Calculated properties

According to r2SCAN, Cu3TeS4 [No. 31] has an energy above the convex hull of 75 meV/atom, a cohesive energy Ec of 3.37 eV per atom, a density of states at the Fermi energy of 0.69 per eV per atom, an unrenormalized Sommerfeld coefficient γ0 of 12.96 mJ/(mol K²), a mass density of 4.68 g cm⁻³ and a formation energy per atom including spin-orbit coupling of -0.142 eV per atom.

According to PBEsol+DMFT, MnFeCoNi [No. 160] has an electronic specific heat coefficient of 35.016 mJ/(mol K²).

At the r²SCAN, quasi-harmonic to first order, at constant pressure, with the electrons' part, if any level, InAl(BO3)2 [R-3] shows a heat capacity at constant pressure at 300 K (r2SCAN) of 150 J/(mol K).

At the PBEsol level, SrRh2P2 [No. 139] shows a lowest optical-branch frequency at the BZ center (negative for an imaginary mode) of 99.10 cm^-1, a mean linear expansion coefficient α at 300 K of 10.94 10⁻⁶/K, a mode-averaged Grüneisen parameter at T = 300 K of 1.346, a heat capacity Cp at 300 K of 117.50 J/(mol K) and a S_298.15 of 155.95 J/(mol K).

At the r2SCAN level, V14CrIr [Cmmm] shows an energy above the convex hull of 14 meV/atom, a cohesive energy Ec of 4.89 eV per atom, a density of states at the Fermi energy of 1.17 per eV per atom, an unrenormalized Sommerfeld coefficient γ0 of 44.0 mJ/(mol K²), a mass density of 7.55 g cm⁻³ and a formation energy per atom including spin-orbit coupling of -0.145 eV per atom.

According to r2SCAN, La3Ru2Zn9 [Immm] has an energy above the convex hull of 52 meV/atom, a cohesive energy Ec of 2.99 eV per atom, a density of states at the Fermi energy of 0.61 per eV per atom, an unrenormalized Sommerfeld coefficient γ0 of 20.0 mJ/(mol K²) and a mass density of 7.61 g cm⁻³.

According to PBEsol+DMFT, WHfMoO6 [P312] has an electronic specific heat coefficient of 33.264 mJ/(mol K²).

At the r2SCAN level, Sc4GeSe3 [No. 139] shows a phonon entropy Sph(50 K) of 18.4 J/(mol K), a phonon entropy Sph(100 K) of 76.8 J/(mol K), a phonon entropy Sph(200 K) of 182.4 J/(mol K), a phonon entropy Sph(298 K) of 254.4 J/(mol K), a phonon entropy Sph(600 K) of 389.6 J/(mol K) and a phonon entropy Sph(1000 K) of 490.4 J/(mol K).

According to PET-OMAD-S (machine-learned potential), chalcopyrite CuBSe2 [No. 122] has a mean linear expansion coefficient α at 300 K of 7.718 10⁻⁶/K, a mode-averaged Grüneisen parameter at T = 300 K of 1.041, a heat capacity Cp at 300 K of 85.56 J/(mol K) and a S_298.15 of 108.36 J/(mol K).

According to PBEsol+DMFT, RhPt(110) [No. 129] (thickness t = 7.7 Å) has an electronic specific heat coefficient of 9.938 mJ/(mol K²).

According to PBEsol+DMFT, L12 PtCo3 (biaxial ε∥ = -0.8%, (110) plane) has an electronic specific heat coefficient of 57.48 mJ/(mol K²).

According to r²SCAN+rVV10, Mg2CdTeSe2 [No. 36] has a phonon entropy Sph(50 K) of 37.8 J/(mol K), a phonon entropy Sph(100 K) of 90.6 J/(mol K), a phonon entropy Sph(200 K) of 171.0 J/(mol K), a phonon entropy Sph(298 K) of 225.6 J/(mol K), a phonon entropy Sph(600 K) of 326.4 J/(mol K) and a phonon entropy Sph(1000 K) of 402.0 J/(mol K).

At the PBEsol+DMFT level, TaRu [No. 63] shows an electronic specific heat coefficient of 3.214 mJ/(mol K²).

At the PBEsol+DMFT level, Ti2Pt2S3Se5 [No. 6] (uniaxially strained by +0.75% along [001]) shows an electronic specific heat coefficient of 2.15 mJ/(mol K²).

At the r²SCAN, harmonic, at constant volume level, Na6O(CO3)2 [R-3] shows a r2SCAN harmonic phonon heat capacity at 298 K of 273 J/(mol K).

According to r²SCAN+rVV10, cesium tetrabromozincate (Cs2ZnBr4) [No. 62] has a phonon entropy Sph(50 K) of 101.5 J/(mol K), a phonon entropy Sph(100 K) of 193.2 J/(mol K), a phonon entropy Sph(200 K) of 303.1 J/(mol K), a phonon entropy Sph(298 K) of 371.0 J/(mol K), a phonon entropy Sph(600 K) of 491.4 J/(mol K) and a phonon entropy Sph(1000 K) of 580.3 J/(mol K).

According to r2SCAN, Y5W2C7 [No. 65] has an energy above the convex hull of 0.0 meV/atom, a cohesive energy Ec of 6.90 eV per atom, a density of states at the Fermi energy of 0.17 per eV per atom, an unrenormalized Sommerfeld coefficient γ0 of 5.6 mJ/(mol K²), a mass density of 7.30 g cm⁻³ and a formation energy per atom including spin-orbit coupling of -0.475 eV per atom.

According to r2SCAN, Zr4Ir3Pd [No. 6] has an energy above the convex hull of 4 meV/atom, a cohesive energy Ec of 6.94 eV per atom, a density of states at the Fermi energy of 0.74 per eV per atom, an unrenormalized Sommerfeld coefficient γ0 of 14.00 mJ/(mol K²), a mass density of 11.74 g cm⁻³ and a formation energy per atom including spin-orbit coupling of -0.905 eV per atom.

According to r2SCAN, TiPtGa2 [No. 63] has an energy above the convex hull of 68 meV/atom, a cohesive energy Ec of 4.68 eV per atom, a density of states at the Fermi energy of 0.40 per eV per atom, an unrenormalized Sommerfeld coefficient γ0 of 3.80 mJ/(mol K²), a mass density of 10.01 g cm⁻³ and a formation energy per atom including spin-orbit coupling of -0.657 eV per atom.

According to r2SCAN, Y3AgC [No. 62] has an energy above the convex hull of 29 meV/atom, a cohesive energy Ec of 4.92 eV per atom, a density of states at the Fermi energy of 0.60 per eV per atom, an unrenormalized Sommerfeld coefficient γ0 of 7.10 mJ/(mol K²) and a mass density of 5.50 g cm⁻³.

According to r2SCAN, ScCo2GaC [Cmcm] has an energy above the convex hull of 73 meV/atom, a cohesive energy Ec of 5.08 eV per atom, a density of states at the Fermi energy of 0.59 per eV per atom, an unrenormalized Sommerfeld coefficient γ0 of 6.95 mJ/(mol K²) and a mass density of 6.44 g cm⁻³.

According to r2SCAN, BaRh3As2 [No. 12] has an energy above the convex hull of 35 meV/atom, a cohesive energy Ec of 4.76 eV per atom, a density of states at the Fermi energy of 0.58 per eV per atom, an unrenormalized Sommerfeld coefficient γ0 of 8.16 mJ/(mol K²) and a mass density of 8.30 g cm⁻³.

At the r2SCAN level, cesium hexafluoroniobate (CsNbF6) [No. 148] shows a phonon entropy Sph(50 K) of 52.8 J/(mol K), a phonon entropy Sph(100 K) of 114.4 J/(mol K), a phonon entropy Sph(200 K) of 203.2 J/(mol K), a phonon entropy Sph(298 K) of 266.4 J/(mol K), a phonon entropy Sph(600 K) of 392.8 J/(mol K) and a phonon entropy Sph(1000 K) of 492.0 J/(mol K).

According to PBEsol+DMFT, Ru2Te [No. 194] has an electronic specific heat coefficient of 8.964 mJ/(mol K²).

At the r²SCAN+rVV10 level, SrAu2Bi2 [No. 139] shows an energy above the convex hull of 63 meV/atom, a cohesive energy Ec of 3.38 eV per atom, a density of states at the Fermi energy of 0.36 per eV per atom, an unrenormalized Sommerfeld coefficient γ0 of 4.25 mJ/(mol K²), a mass density of 10.82 g cm⁻³ and a formation energy per atom including spin-orbit coupling of -0.427 eV per atom.

According to r2SCAN, Y3GaAl3 [No. 44] has an energy above the convex hull of 57 meV/atom, a cohesive energy Ec of 4.26 eV per atom, a density of states at the Fermi energy of 0.49 per eV per atom, an unrenormalized Sommerfeld coefficient γ0 of 8.12 mJ/(mol K²) and a mass density of 4.32 g cm⁻³.

According to r2SCAN, 211 MAX phase Nb2AlC has a phonon entropy Sph(50 K) of 3.2 J/(mol K), a phonon entropy Sph(100 K) of 18.0 J/(mol K), a phonon entropy Sph(200 K) of 54.0 J/(mol K), a phonon entropy Sph(298 K) of 83.6 J/(mol K), a phonon entropy Sph(600 K) of 145.2 J/(mol K) and a phonon entropy Sph(1000 K) of 194.4 J/(mol K).

According to PBEsol+DMFT, NbCu5 [No. 65] has an electronic specific heat coefficient of 5.880 mJ/(mol K²).

According to r2SCAN, AgTe2O6 [P-31m] has an energy above the convex hull of 90 meV/atom, a cohesive energy Ec of 3.49 eV per atom, a density of states at the Fermi energy of 0.16 per eV per atom, an unrenormalized Sommerfeld coefficient γ0 of 3.42 mJ/(mol K²), a mass density of 5.94 g cm⁻³ and a formation energy per atom including spin-orbit coupling of -0.754 eV per atom.

At the PBEsol+DMFT level, Co5Ge3 [No. 65] (biaxial ε∥ = +1.2%, (010) plane) shows an electronic specific heat coefficient of 27.008 mJ/(mol K²).

According to r²SCAN+rVV10, PdPtAuTe4 [No. 74] has an energy above the convex hull of 67 meV/atom, a cohesive energy Ec of 3.75 eV per atom, a density of states at the Fermi energy of 0.35 per eV per atom, an unrenormalized Sommerfeld coefficient γ0 of 5.88 mJ/(mol K²), a mass density of 9.13 g cm⁻³ and a formation energy per atom including spin-orbit coupling of -0.251 eV per atom.

According to r2SCAN, RhZn2Al [No. 139] has an energy above the convex hull of 52 meV/atom, a cohesive energy Ec of 3.53 eV per atom, a density of states at the Fermi energy of 0.22 per eV per atom, an unrenormalized Sommerfeld coefficient γ0 of 2.08 mJ/(mol K²) and a mass density of 7.98 g cm⁻³.